Calculated properties

monoclinic C11H13N2O5PZn [P21, No. 4]; r²SCAN+rVV10; average Bader volume of N: 13.0 Å^3; average Bader volume of H: 5.8 Å^3; average Bader volume of Zn: 10.8 Å^3; average Bader volume of C: 9.9 Å^3; average Bader volume of P: 3.7 Å^3; average Bader volume of O: 16.6 Å^3
cubic YMgPtAu [F-43m, No. 216]; r2SCAN; average Bader volume of Y: 13.9 Å^3; average Bader volume of Mg: 6.2 Å^3; average Bader volume of Pt: 30.0 Å^3; average Bader volume of Au: 28.3 Å^3
C24H16Cd2N18 [P-1]; r²SCAN+rVV10; average Bader volume of Cd: 14.5 Å^3; average Bader volume of C: 10.3 Å^3; average Bader volume of N: 14.0 Å^3; average Bader volume of H: 6.0 Å^3
monoclinic LaCoZn [C2/m, No. 12]; r2SCAN; average Bader volume of La: 24.1 Å^3; average Bader volume of Co: 17.1 Å^3; average Bader volume of Zn: 21.0 Å^3
cubic Rb2NiPdCl6 [Fm-3m, No. 225]; r²SCAN+U; average Bader volume of Rb: 26.2 Å^3; average Bader volume of Ni: 10.2 Å^3; average Bader volume of Pd: 15.4 Å^3; average Bader volume of Cl: 27.0 Å^3
monoclinic C14H10O4S2 [C2/c, No. 15]; r²SCAN+rVV10; average Bader volume of C: 9.8 Å^3; average Bader volume of H: 5.3 Å^3; average Bader volume of O: 16.1 Å^3; average Bader volume of S: 25.1 Å^3
Zr3NiIr2Ga2Al [Amm2]; r2SCAN; average Bader volume of Zr: 13.3 Å^3; average Bader volume of Ni: 18.5 Å^3; average Bader volume of Ir: 25.5 Å^3; average Bader volume of Ga: 16.0 Å^3; average Bader volume of Al: 8.9 Å^3
ZrCo [Pnma]; r2SCAN; average Bader volume of Zr: 14.6 Å^3; average Bader volume of Co: 18.0 Å^3
orthorhombic LaIrZn2Al [Imm2, No. 44]; r2SCAN; average Bader volume of La: 21.6 Å^3; average Bader volume of Ir: 28.8 Å^3; average Bader volume of Zn: 17.6 Å^3; average Bader volume of Al: 10.9 Å^3
tetragonal Ti2Fe2Ir2GaAl [P-4m2, No. 115]; r2SCAN; average Bader volume of Ti: 8.6 Å^3; average Bader volume of Fe: 13.2 Å^3; average Bader volume of Ir: 22.7 Å^3; average Bader volume of Ga: 11.4 Å^3; average Bader volume of Al: 5.0 Å^3
Lu2Co3Si5 [C2/c]; r2SCAN; average Bader volume of Lu: 13.3 Å^3; average Bader volume of Co: 13.9 Å^3; average Bader volume of Si: 14.5 Å^3
orthorhombic Li4Lu2O5 [Cmmm, No. 65]; r2SCAN; average Bader volume of Li: 3.7 Å^3; average Bader volume of Lu: 11.4 Å^3; average Bader volume of O: 18.1 Å^3
monoclinic NaP4N7 [C2/c, No. 15]; r2SCAN; average Bader volume of Na: 8.7 Å^3; average Bader volume of P: 3.4 Å^3; average Bader volume of N: 15.7 Å^3
Cs2TaBr2Cl4 [I4/mmm]; r²SCAN+rVV10; average Bader volume of Cs: 36.0 Å^3; average Bader volume of Ta: 12.6 Å^3; average Bader volume of Br: 35.9 Å^3; average Bader volume of Cl: 31.0 Å^3
tetragonal CaPd2Si2 [I4/mmm, No. 139]; r2SCAN; average Bader volume of Ca: 13.1 Å^3; average Bader volume of Pd: 20.1 Å^3; average Bader volume of Si: 16.8 Å^3
monoclinic Sr3Co2WO9 [C2/m, No. 12]; r²SCAN+U; average Bader volume of Sr: 15.5 Å^3; average Bader volume of Co: 7.5 Å^3; average Bader volume of W: 8.3 Å^3; average Bader volume of O: 12.4 Å^3